DFT results

Q: What does r2SCAN+rVV10 give for Sr2OBr2 (Ibam)?
A: The formation energy from the elements is -2.70 eV per atom.

Q: What does r²SCAN give for Ba8IrPt2 (C2/m)?
A: The bulk modulus is 17 GPa.

Task: estimate the r²SCAN result for ThMoB4 (Cmmm).
Answer: C11 469 GPa, C12 79.7 GPa, C13 132 GPa, C22 470 GPa, C23 126 GPa and C33 419 GPa

Task: estimate the r²SCAN result for Sr2PdPtO6 (R-3).
Answer: convex hull distance ΔE_hull 55 meV/atom, cohesive energy (E_coh) 4.66 eV per atom, density ρ 7.65 g/cm³ and SOC-corrected formation energy -1.635 eV per atom